DFT-r2SCAN gives the neutral O vacancy in rutile tin dioxide (oxygen-rich environment) a formation energy of 4.55 eV.
PET-MAD-S 1.6 (machine-learned potential) predicts that the neutral Pt vacancy in intermetallic Hf3Ti2Pt3 (P63/mcm, hexagonal) (32-atom simulation cell, with respect to the elemental phases) has a formation energy of 4.26 eV.
DFT-PBEsol gives a neutral Pt antisite on the Ti site (site 2 of 2) in Pt4Ti4GeSi3 (I-42m, tetragonal) (24-atom simulation cell, with respect to the elemental phases) (remark: doubtful: it includes the strain energy of another functional's geometry) a formation energy of 4.21 eV.
DFT-HSE06 predicts that a neutral Ga antisite on the Sb site (next to 3 Al and 1 Ga) in Al3GaAs2Sb2 (R3m, rhombohedral) (32-atom simulation cell, with respect to the elemental phases) (remark: doubtful: it includes the strain energy of another functional's geometry) has a formation energy of 2.02 eV.
DFT-HSE06 gives a neutral Se vacancy in UOSe (P4/nmm) (24-atom cell, from the pure elements) (remark: doubtful: it includes the strain energy of another functional's geometry) a formation energy of 3.03 eV.
MACE-MPA-0 (machine-learned potential) predicts that a neutral Se vacancy (site 1 of 4) in Sc2GeSe4 (R3m) (28-atom cell, from the pure elements) (remark: doubtful: it includes the strain energy of another functional's geometry) has a formation energy of 1.83 eV.
SevenNet-l3i5 (machine-learned potential) gives the neutral Ni vacancy (site 4 of 4) in intermetallic Mn2PtNi9 (Cmmm, orthorhombic) (24-atom simulation cell, with respect to the elemental phases) a formation energy of 1.12 eV.
DFT-PBEsol predicts that the neutral Mg vacancy (site 1 of 2) in Mg5CuNi2O8 (magnesium copper nickel oxide) (P4/mmm, tetragonal) (32-atom simulation cell, with respect to the elemental phases) (remark: doubtful) has a formation energy of 4.57 eV.
DFT (LDA) gives the neutral P vacancy (site 1 of 3) in Ga7P3AsSb3 (P1, triclinic) (42-atom simulation cell, with respect to the elemental phases) (remark: doubtful: it includes the strain energy of another functional's geometry) a formation energy of 3.22 eV.
DFT-r2SCAN gives the neutral C vacancy in TiTaC2 (titanium tantalum carbide) (R-3m, rhombohedral) (carbon-rich environment) a formation energy of 0.73 eV.
DFT-PBEsol predicts that neutral C at an interstitial site in intermetallic Ca3Cu4 (R-3, rhombohedral) (copper-rich, 28 atoms/cell) has a formation energy of 1.22 eV.
DFT-HSE06 predicts that a neutral Si antisite on the Mo site in MoW2SiC4 (P3m1, trigonal) (32-atom simulation cell, with respect to the elemental phases) (remark: doubtful: it includes the strain energy of another functional's geometry) has a formation energy of -0.44 eV.
rev-vdW-DF2 predicts that a neutral Ir vacancy in HfIr3B4 (P-3) (48-atom cell, from the pure elements) (remark: doubtful: it includes the strain energy of another functional's geometry) has a formation energy of 2.48 eV.
r2SCAN+D3(BJ) gives a neutral As antisite on the In site (site 1 of 3) in In5Al2As7 (indium aluminum arsenide) (I-4m2, tetragonal) (28-atom simulation cell, with respect to the elemental phases) a formation energy of 2.13 eV.
PET-OMat-S (machine-learned potential) predicts that a neutral O vacancy in BeO (P63/m) (36-atom cell, Be-rich) has a formation energy of 1.84 eV.
mBEEF predicts that the neutral Zn vacancy (site 1 of 6) in zinc oxide (P3m1, trigonal) (oxygen-rich, 36 atoms/cell) (remark: doubtful: it includes the strain energy of another functional's geometry) has a formation energy of 2.49 eV.
r2SCAN+rVV10 predicts that neutral Cu at an interstitial site in RaB2PbO6 (R-3, rhombohedral) (30-atom simulation cell, with respect to the elemental phases) (remark: doubtful: it includes the strain energy of another functional's geometry) has a formation energy of 1.47 eV.
r2SCAN+rVV10 gives the neutral As vacancy in Sr5Sn2As6 (strontium tin arsenide) (Pbam, orthorhombic) (Wyck. 4h, x/a = 0.08, y/b = 0.4, z/c = 0.5, As-rich chemical potentials) a formation energy of 1.23 eV.
MACE-MPA-0 (machine-learned potential) predicts that the neutral Se vacancy (site 2 of 3) in La8P3Se5 (R-3m, rhombohedral) (32-atom simulation cell, with respect to the elemental phases) has a formation energy of 4.67 eV.
AM05 gives the neutral Ba vacancy in Ba2CaTaO6 (barium calcium tantalum oxide) (C2/m, monoclinic) (30-atom simulation cell, with respect to the elemental phases) (remark: doubtful: it includes the strain energy of another functional's geometry) a formation energy of 8.98 eV.
PET-MAD-S 1.6 (machine-learned potential) predicts that the neutral Se vacancy in PtSeTe (P21/m, monoclinic) (24-atom simulation cell, with respect to the elemental phases) (remark: doubtful: it relaxed to a cell whose proportions differ from the given one's by over 8%) has a formation energy of 1.72 eV.
r2SCAN+D3(BJ)-ATM gives neutral H at an interstitial site in Zr8C4O3 (C2/m, monoclinic) (30-atom simulation cell, with respect to the elemental phases) a formation energy of -0.57 eV.
DFT-HSE06 predicts that the neutral Pd vacancy (4-fold site) in La2Pd3TiGe4 (lanthanum palladium titanium germanide) (P-4m2, tetragonal) (30-atom simulation cell, with respect to the elemental phases) (remark: doubtful: it includes the strain energy of another functional's geometry) has a formation energy of 3.05 eV.